crystal; space group; method; DOS at the Fermi level [per eV per atom]
ScMgCu₂; P4/mmm, No. 123; r2SCAN meta-GGA; 0.51
AuSn; Pnma, No. 62; r2SCAN meta-GGA; 0.44
Sc₂Ni₂Bi; P4/mbm, No. 127; r2SCAN meta-GGA; 0.66
Ca₂LaCu₄Si₄; Immm, No. 71; r2SCAN meta-GGA; 0.41
HfTa₅Mo₆; Immm, No. 71; r2SCAN meta-GGA; 0.84
YSc₃; P6₃/mmc, No. 194; r2SCAN meta-GGA; 0.84
Mg5Zn6; Cmmm; r2SCAN meta-GGA; 0.25
Ag₂ZnSnTe₄; I4̄2m, No. 121; r2SCAN+rVV10; 0.011
Cu₃AuIn; Imma, No. 74; r2SCAN meta-GGA; 0.26
Ni₂CuAgN; P4/mmm, No. 123; r2SCAN meta-GGA; 0.48
Ti15NbO32; P-4m2; r2SCAN+U; 0.098
Ti₂NiB₂; Cmmm, No. 65; r2SCAN meta-GGA; 0.55
Sr8PdAu2; C2/m; r2SCAN meta-GGA; 0.65
TaNb₂Fe₅B₂; P4/mbm, No. 127; r2SCAN meta-GGA; 0.33
BaPtSb; P6₃/mmc, No. 194; r2SCAN+rVV10; 0.90
PdGa₂; Cmce, No. 64; r2SCAN meta-GGA; 0.31